First-principles data

With r²SCAN+rVV10, we obtain for the indium bismuth arsenide In2BiAs (I-42d) a density of states at the Fermi level with spin-orbit coupling of 0.004 per eV per atom.

With r²SCAN+rVV10, we obtain for a (105)-oriented surface of yttrium cobalt carbide Y2CoC (Immm) (top layer Y, then CoC) an isotropic part of the surface stress tensor (positive for tension) of 0.8 N/m.

Calculations on AlOF (Pnma) with DFT-r2SCAN yield a static dielectric constant ε_0 of 6.4.

With DFT-HSE06, we obtain for AlLiMgMo3O12 (Pna21) a formation enthalpy of -2.28 eV per atom.